formula & space group & method & result \\
\hline
vanadium sulfide (V$_{2}$S) & P4/nmm & r2SCAN+rVV10 & interband ε2 (0.5 eV) 93; interband ε2 (0.75 eV) 56; interband ε2 (1 eV) 49; interband ε2 (1.25 eV) 32; interband ε2 (1.5 eV) 22; interband ε2 (2 eV) 18 \\
Ba5LaPd4 & C2/m & r²SCAN & interband ε2 (0.5 eV) 42; interband ε2 (0.75 eV) 29; interband ε2 (1 eV) 19; interband ε2 (1.25 eV) 14; interband ε2 (1.5 eV) 13; interband ε2 (2 eV) 11 \\
Y-Sc-Ir compound YScIr$_{2}$ & Cmmm & r²SCAN & interband ε2 (3 eV) 7.1; interband ε2 (5 eV) 14 \\
SrLaN4 & C2 & r²SCAN & interband ε2 (0.5 eV) 55; interband ε2 (0.75 eV) 13; interband ε2 (1 eV) 5.1; interband ε2 (1.25 eV) 2.5; interband ε2 (1.5 eV) 1.3; interband ε2 (2 eV) 0.61 \\